Calculated properties

Formula	Symmetry	System	Theory	Result
Na2YF6	P-62m	-	DFT (r2SCAN)	Y 4d contribution to N(EF) in states per eV per Y atom 0.010; F 2p contribution to N(EF) in states per eV per F atom 1.24
GaGeS3	C2/m	-	r²SCAN+rVV10	mh* along b 0.65 mₑ; hole effective mass along a 0.67 mₑ; effective mass of holes along c* 2.1 mₑ
Hf4CN3	R-3m	-	DFT (r2SCAN)	reflectance at a wavelength of 450 nm 31 %; reflectance at a wavelength of 550 nm 83 %; reflectance at a wavelength of 633 nm 92 %; reflectance at a wavelength of 650 nm 92 %
C6H14N8O2	C2/c	-	r²SCAN+rVV10 shifted to the HSE06 gap	long-wavelength index of refraction 1.63; optical permittivity ε_opt 2.64; optical constant n at 589 nm 1.64; zero-frequency electronic birefringence Δn(0) 0.218; birefringence Δn at 589 nm 0.229; Abbe no. 52
Ta2Zr3Ge3	P6_3/mcm	-	DFT (r2SCAN)	absorptive part of the interband relative permittivity at 0.5 eV 49; absorptive part of the interband relative permittivity at 0.75 eV 35; absorptive part of the interband relative permittivity at 1 eV 24; absorptive part of the interband relative permittivity at 1.25 eV 28; absorptive part of the interband relative permittivity at 1.5 eV 27; absorptive part of the interband relative permittivity at 2 eV 24
Ru7W	P-6m2	(10-11) face, top layer WRu, then 2 Ru and, on the other side, top layer 2 Ru, then 2 Ru and 2 Ru	DFT (r2SCAN)	mean specific surface energy 3.34 J/m^2; half the trace of the mean surface stress tensor (tensile positive) 2.9 N/m
F-43m CdTe(110)/I4/m Ba2CaWO6(112) heterojunction	-	-	r²SCAN+rVV10 with HSE06 band edges	valence band offset ΔEv (positive if lower in Ba2CaWO6) 2.52 eV; conduction band offset ΔEc (positive if lower in Ba2CaWO6) -0.434 eV
InAu2Ca3	P4/mmm	-	DFT (r2SCAN)	bulk modulus 49 GPa